| Formula | Space group | Case | Functional | Remark | Result |
|---|---|---|---|---|---|
| h-BN | P6_3/mmc | Co on the B site | HSE06 hybrid DFT | - | emission bandwidth at 300 K for electron capture by a center of charge +1 0.53 eV |
| monoclinic BaAsSe3 | P2_1/c | Sb on the Se site, Wyck. 4e, frac. coords [0.36, 0.5, 0.27] | r2SCAN+rVV10 with HSE06 band edges | further charges may be stable | 300 K emission peak width (FWHM) for capture of a VBM hole by the -1 charge state 0.28 eV |
| rhombohedral WS2 | - | W-on-S antisite defect, site at 0 0 0.42, multiplicity 3, Wyckoff letter a | r2SCAN+rVV10 with HSE06 band edges | further charges may be stable | emission bandwidth at 300 K for electron capture by a center of charge +1 0.19 eV |
| anti-CdCl2-type Cs2O | - | O monovacancy | r2SCAN+rVV10 with HSE06 band edges | further charges may be stable | 300 K emission peak width (FWHM) for capture of a VBM hole by the +1 charge state 0.32 eV |